Computed values

With GGA-PBEsol, we obtain for tetragonal Sc5In6 in P4/mmm, tetragonal (remark: the magnetic order is undecided) a total spin moment of 0.27 μB/formula unit. With GGA-PBEsol, we obtain for orthorhombic RuCo4Ag3 in Pmmm, orthorhombic (remark: another spin order may be lower) a M_tot per f.u. of 8.08 μ_B. Calculations on orthorhombic Cs2Th2S5 in Cmce, orthorhombic with r2SCAN+rVV10 yield a M_tot of 0.00 μB per formula unit. With r²SCAN, we obtain for monoclinic KAlSi2O6 in P2_1, monoclinic a net magnetic moment of 0.00 μB/formula unit. Calculations on BaAu4Cd4 in P42/nmc with r2SCAN+rVV10 yield a total magnetic moment per formula unit of 0.00 μB. With r²SCAN, we obtain for monoclinic SrZr4N5 in C2/m, monoclinic a magnetic moment of 0.00 μB/formula unit. Calculations on rhombohedral Sc2TlC in R-3m, rhombohedral with r²SCAN yield a magnetic moment of 0.00 μB/formula unit. Calculations on tetragonal NbTa2Fe3 in P4/mmm, tetragonal with WC yield a total magnetic moment of 2.74 μB per formula unit. Calculations on cubic IrGe32Si31 in P-43m, cubic with r²SCAN yield a net moment per formula unit of 0.00 μB. With r²SCAN, we obtain for Ti12SiN16 in I-43m a M_tot of 0.00 μB per formula unit. With r²SCAN, we obtain for β-Ge3N4 a M_tot of 0.00 μB per formula unit. Calculations on hexagonal ScMnGe in P-62m, hexagonal with AM05 (remark: other calculations of this phase find no net moment) yield a magnetic moment of 2.03 μB per formula unit. Calculations on Zr2BN in R-3m with r2SCAN+rVV10 yield a net magnetic moment of 0.00 μB/formula unit. Calculations on cubic Ba2PtAg in Fm-3m, cubic with r²SCAN yield a M_tot per f.u. of 0.00 μ_B. Calculations on monoclinic FeRh2Se4 in C2/m, monoclinic with r²SCAN yield a magnetic moment per formula unit of 0.00 μB. With r2SCAN+rVV10, we obtain for quaternary Heusler CrFeCoGe (remark: another spin order may be lower) a magnetic moment per formula unit of 3.00 μB. With r2SCAN+U, we obtain for CoReO4 in Cmmm a M_tot per f.u. of 0.00 μ_B. With r2SCAN+U, we obtain for triclinic CsFePO4·6H2O in P1, triclinic a net moment of 4.0 μB/formula unit. Calculations on Ni3Ir2 in C2/m with r²SCAN (remark: the magnetic order is undecided) yield a net moment per formula unit of 0.88 μB. With r²SCAN, we obtain for rhombohedral ScNb5Mn6Ga in R3m, rhombohedral a magnetic moment of 0.16 μB/formula unit. Calculations on trigonal MoVS3Se in P3m1, trigonal with SCAN+rVV10 yield a magnetic moment of 0.94 μB per formula unit. With r2SCAN+U, we obtain for Cs2LiMnO4 in Pmn21 (remark: the magnetic order is undecided) a magnetic moment of 2.0 μB/formula unit. Calculations on monoclinic CrPTe3 in C2/m, monoclinic with LDA (remark: other calculations of this phase find no net moment) yield a total spin moment of 2.75 μB per formula unit. With PBE+U, we obtain for MgNi2Ti2O8 in Cmce (remark: another spin order may be lower) a total spin moment of 2.00 μB per formula unit. Calculations on tetragonal Ti5GeSb2 in I4/mcm, tetragonal with r²SCAN yield a net magnetic moment of 0.00 μB/formula unit. Calculations on B2 BeCo with PBE+rVV10L yield a net moment per formula unit of 0.36 μB. With rev-vdW-DF2, we obtain for BaSnF6 in R-3 a M_tot of 0.00 μB per formula unit. With r2SCAN+rVV10, we obtain for monoclinic Pt3Ag2Au4 in Cm, monoclinic a magnetic moment per formula unit of 0.00 μB. With GGA-PBE, we obtain for Dy2PdPt3In2 in R3m (remark: 4f moments left out) a net moment of 0.00 μB/formula unit. Calculations on rhombohedral RuPt in R-3m, rhombohedral with r²SCAN yield a magnetic moment per formula unit of 0.00 μB. With GGA-PBEsol, we obtain for rhombohedral Mn2ZnC in R3m, rhombohedral (remark: other calculations of this phase find no net moment) a magnetic moment per formula unit of 3.55 μB. With r2SCAN+rVV10, we obtain for monoclinic Cu2HgSnSeS3 in Cm, monoclinic a M_tot of 0.00 μB per formula unit.